Calculated properties

Task: estimate the HSE06+D3 result for CuAu-ordered copper aluminum diselenide (uniaxially strained by +0.8% along [110]).
Answer: mean transverse normal strain -0.315 %

Task: estimate the evGW0@r2SCAN result for ordered Mg₀.₂₅Cd₀.₂₅Hg₀.₅Se in I4̄2m (uniaxially strained by +1.6% along [100]).
Answer: computed bandgap energy 0.96 eV